DFT results

crystal	symmetry	theory	result
Nd(OH)Se	No. 11	r2SCAN meta-GGA	unit-cell volume 149.0 Å³; number of formula units Z 2
GaAl<sub>3</sub>Sb<sub>4</sub>	No. 8	PET-OMAD-S (machine-learned potential)	unit-cell volume 463.6 Å³; number of atoms in the cell 16